Computed values

iron tin chloride (FeSnCl<sub>4</sub>) in P2<sub>1</sub>/c, No. 14 by r2SCAN+U+rVV10 -> total magnetic moment per formula unit 0.00 μB
calcium manganese oxide (Ca<sub>5</sub>Mn<sub>4</sub>O<sub>9</sub>) in Cm, No. 8 by PBE+U -> total magnetic moment per formula unit 0.00 μB
Na2TcF6 in P42/mnm by r2SCAN -> total magnetic moment per formula unit 3.00 μB
Ag3RuF7 in Cm by TASK (remark: other calculations of this phase find no net moment) -> total magnetic moment per formula unit 2.00 μB